Within r²SCAN+U, monoclinic Ca2CrO6Ta [P2_1/m] is found to have a density of states effective mass for electrons of 1.1 mₑ, an effective density of states at the conduction band edge at 300 K of 2.8e+19 cm⁻³, an energy of the next same-spin conduction band above the lowest conduction band of 0.03 eV, an effective mass (holes) of 10 mₑ, a hole density-of-states effective mass of 18 mₑ and an effective density of states at the valence band edge at 300 K of 1.9e+21 cm⁻³.
triclinic Ga2MgSeTe3 [P1] was studied in r²SCAN+rVV10, where its density of states effective mass for electrons equals 0.47 mₑ, its effective density of states at the conduction band edge at 300 K equals 8e+18 cm⁻³, its energy separation to the next conduction band equals 0.08 eV, its effective mass (holes) equals 0.75 mₑ, its hole density-of-states effective mass equals 2.6 mₑ and its effective density of states at the valence band edge at 300 K equals 1e+20 cm⁻³.
orthorhombic I3KO13V2 [Ima2] was studied in r2SCAN, where its density of states effective mass for electrons equals 3.4 mₑ, its effective density of states at the conduction band edge at 300 K equals 1.6e+20 cm⁻³, its energy separation to the next conduction band equals 0.05 eV, its effective mass (holes) equals 2.3 mₑ, its hole density-of-states effective mass equals 4.5 mₑ and its effective density of states at the valence band edge at 300 K equals 2.4e+20 cm⁻³.
Within r²SCAN+rVV10, orthorhombic Ba2MgP2 [Cmc2_1] is found to have a density of states effective mass for electrons of 0.55 mₑ, an effective density of states at the conduction band edge at 300 K of 1e+19 cm⁻³, an energy separation to the next conduction band of 0.67 eV, an effective mass (holes) of 0.83 mₑ, a hole density-of-states effective mass of 0.86 mₑ and an effective density of states at the valence band edge at 300 K of 2e+19 cm⁻³.
Within r²SCAN+U, rhombohedral Ba2O6ScW [R-3m] is found to have a density of states effective mass for electrons of 1.3 mₑ, an effective density of states at the conduction band edge at 300 K of 3.8e+19 cm⁻³, an energy of the next same-spin conduction band above the lowest conduction band of 0.00 eV, an effective mass (holes) of 2.6 mₑ, a hole density-of-states effective mass of 5.3 mₑ and an effective density of states at the valence band edge at 300 K of 3.1e+20 cm⁻³.
Nb3ICl7 [P3m1] was studied in r²SCAN+rVV10, where its density of states effective mass for electrons equals 7.5 mₑ, its effective density of states at the conduction band edge at 300 K equals 5.2e+20 cm⁻³, its energy of the next same-spin conduction band above the lowest conduction band equals 0.19 eV, its effective mass (holes) equals 5.2 mₑ, its hole density-of-states effective mass equals 3.9 mₑ and its effective density of states at the valence band edge at 300 K equals 1.9e+20 cm⁻³.
triclinic C10H7NS [P-1] was studied in r²SCAN+rVV10, where its density of states effective mass for electrons equals 5.5 mₑ, its effective density of states at the conduction band edge at 300 K equals 3.2e+20 cm⁻³, its energy separation to the next conduction band equals 0.03 eV, its effective mass (holes) equals 6.5 mₑ, its hole density-of-states effective mass equals 7.2 mₑ and its effective density of states at the valence band edge at 300 K equals 4.8e+20 cm⁻³.
Within r2SCAN, orthorhombic EuN8OSi6 [Imm2] is found to have a density of states effective mass for electrons of 0.29 mₑ, an effective density of states at the conduction band edge at 300 K of 3.9e+18 cm⁻³, an energy of the next same-spin conduction band above the lowest conduction band of 0.75 eV, an energy separation to the opposite-spin conduction band minimum of 0.30 eV, a hole density-of-states effective mass of 35 mₑ and an effective density of states at the valence band edge at 300 K of 5.1e+21 cm⁻³.
C16H8N2 [P-1] was studied in r²SCAN+rVV10, where its density of states effective mass for electrons equals 2.8 mₑ, its effective density of states at the conduction band edge at 300 K equals 1.2e+20 cm⁻³, its energy separation to the next conduction band equals 2.02 eV, its effective mass (holes) equals 4.0 mₑ, its hole density-of-states effective mass equals 3.5 mₑ and its effective density of states at the valence band edge at 300 K equals 1.7e+20 cm⁻³.
Within r2SCAN, triclinic H14NaO24P8Sc3 [P-1] is found to have a density of states effective mass for electrons of 19 mₑ, an effective density of states at the conduction band edge at 300 K of 2e+21 cm⁻³, an energy separation to the next conduction band of 0.00 eV, an effective mass (holes) of 30 mₑ, a hole density-of-states effective mass of 16 mₑ and an effective density of states at the valence band edge at 300 K of 1.7e+21 cm⁻³.
Within r2SCAN, Sr4Ga2O7 [P21/c] is found to have a density of states effective mass for electrons of 0.41 mₑ, an effective density of states at the conduction band edge at 300 K of 6.5e+18 cm⁻³, an energy separation to the next conduction band of 0.54 eV, an effective mass (holes) of 5.8 mₑ, a hole density-of-states effective mass of 5.9 mₑ and an effective density of states at the valence band edge at 300 K of 3.6e+20 cm⁻³.
Within r²SCAN+rVV10, C16H16Np [P21/c] is found to have a density of states effective mass for electrons of 20 mₑ, an effective density of states at the conduction band edge at 300 K of 2.3e+21 cm⁻³, an energy of the next same-spin conduction band above the lowest conduction band of 0.00 eV, an energy separation to the opposite-spin conduction band minimum of 0.60 eV, an effective mass (holes) of 4.6 mₑ and a hole density-of-states effective mass of 2.3 mₑ.
orthorhombic perovskite CaF3K was studied in r2SCAN, where its density of states effective mass for electrons equals 0.57 mₑ, its effective density of states at the conduction band edge at 300 K equals 1.1e+19 cm⁻³, its energy separation to the next conduction band equals 1.75 eV, its effective mass (holes) equals 17 mₑ, its hole density-of-states effective mass equals 31 mₑ and its effective density of states at the valence band edge at 300 K equals 4.3e+21 cm⁻³.
Within r2SCAN, orthorhombic F5Lu3O2 [Pnma] is found to have a density of states effective mass for electrons of 0.51 mₑ, an effective density of states at the conduction band edge at 300 K of 9.2e+18 cm⁻³, an energy separation to the next conduction band of 0.36 eV, an effective mass (holes) of 2.8 mₑ, a hole density-of-states effective mass of 7.8 mₑ and an effective density of states at the valence band edge at 300 K of 5.5e+20 cm⁻³.
tetragonal EuO4SrTi [I4mm] was studied in r2SCAN, where its density of states effective mass for electrons equals 5.8 mₑ, its effective density of states at the conduction band edge at 300 K equals 3.5e+20 cm⁻³, its energy of the next same-spin conduction band above the lowest conduction band equals 0.23 eV, its effective mass (holes) equals 30 mₑ, its hole density-of-states effective mass equals 35 mₑ and its effective density of states at the valence band edge at 300 K equals 5.2e+21 cm⁻³.
Within r2SCAN, cubic AlHfIrRu [F-43m] is found to have a density of states effective mass for electrons of 2.2 mₑ, an effective density of states at the conduction band edge at 300 K of 8.3e+19 cm⁻³, an energy separation to the next conduction band of 0.00 eV, an effective mass (holes) of 0.15 mₑ, a hole density-of-states effective mass of 0.46 mₑ and an effective density of states at the valence band edge at 300 K of 7.8e+18 cm⁻³.
Within r²SCAN+rVV10, C3H9Cl3GaOP [Cc] is found to have a density of states effective mass for electrons of 0.74 mₑ, an effective density of states at the conduction band edge at 300 K of 1.6e+19 cm⁻³, an energy separation to the next conduction band of 0.42 eV, an effective mass (holes) of 11 mₑ, a hole density-of-states effective mass of 8.3 mₑ and an effective density of states at the valence band edge at 300 K of 6e+20 cm⁻³.
tetragonal As2MgRb2Yb [P-4m2] was studied in r²SCAN+rVV10, where its density of states effective mass for electrons equals 0.54 mₑ, its effective density of states at the conduction band edge at 300 K equals 9.8e+18 cm⁻³, its energy separation to the next conduction band equals 0.45 eV and its energy separation between the two highest valence bands equals 0.00 eV.
Within r2SCAN, triclinic Hf2N2O [P1] is found to have a density of states effective mass for electrons of 0.67 mₑ, an effective density of states at the conduction band edge at 300 K of 1.4e+19 cm⁻³, an energy separation to the next conduction band of 0.67 eV, an effective mass (holes) of 1.9 mₑ, a hole density-of-states effective mass of 3.0 mₑ and an effective density of states at the valence band edge at 300 K of 1.3e+20 cm⁻³.
monoclinic BaMn2O8P2 [C2] was studied in r²SCAN+U, where its density of states effective mass for electrons equals 0.48 mₑ, its effective density of states at the conduction band edge at 300 K equals 8.4e+18 cm⁻³, its energy of the next same-spin conduction band above the lowest conduction band equals 0.02 eV, its energy separation to the opposite-spin conduction band minimum equals 0.02 eV, its effective mass (holes) equals 9.7 mₑ and its hole density-of-states effective mass equals 4.4 mₑ.
monoclinic F6LuV [C2/m] was studied in r²SCAN+U, where its density of states effective mass for electrons equals 3.8 mₑ, its effective density of states at the conduction band edge at 300 K equals 1.9e+20 cm⁻³, its energy of the next same-spin conduction band above the lowest conduction band equals 2.09 eV, its energy separation to the opposite-spin conduction band minimum equals 1.24 eV, its effective mass (holes) equals 18 mₑ and its hole density-of-states effective mass equals 11 mₑ.
tetragonal F6FeLi2 [P4_2/mnm] was studied in r²SCAN+U, where its density of states effective mass for electrons equals 35 mₑ, its effective density of states at the conduction band edge at 300 K equals 5.3e+21 cm⁻³, its energy of the next same-spin conduction band above the lowest conduction band equals 0.00 eV, its effective mass (holes) equals 24 mₑ, its hole density-of-states effective mass equals 17 mₑ and its effective density of states at the valence band edge at 300 K equals 1.8e+21 cm⁻³.
monoclinic AlCuS3Sr [P2_1/m] was studied in r2SCAN, where its density of states effective mass for electrons equals 0.78 mₑ, its effective density of states at the conduction band edge at 300 K equals 1.7e+19 cm⁻³, its energy separation to the next conduction band equals 0.19 eV, its effective mass (holes) equals 1.2 mₑ, its hole density-of-states effective mass equals 2.7 mₑ and its effective density of states at the valence band edge at 300 K equals 1.1e+20 cm⁻³.
Tl2Mn2O7 [Fd-3m] was studied in r²SCAN+U, where its density of states effective mass for electrons equals 0.14 mₑ, its effective density of states at the conduction band edge at 300 K equals 1.3e+18 cm⁻³, its energy of the next same-spin conduction band above the lowest conduction band equals 2.33 eV, its energy separation to the opposite-spin conduction band minimum equals 1.19 eV, its effective mass (holes) equals 3.6 mₑ and its hole density-of-states effective mass equals 4.5 mₑ.